According to r2SCAN+rVV10, Im-3m Li(110) on C2/c Pd5B2(100), fit 2 has a separation work of 2.77 J/m2, a shortest interatomic distance across the interface of 2.40 angstrom and a contact potential difference Φ(film) − Φ(substrate) of -1.20 eV.
At the r2SCAN+rVV10 level, a TiC (100) (Fm-3m)/AlN (10-10) (P6$_3$mc) junction (remark: this method failed a lab check: work of separation) shows a separation work of 1.56 J/m2.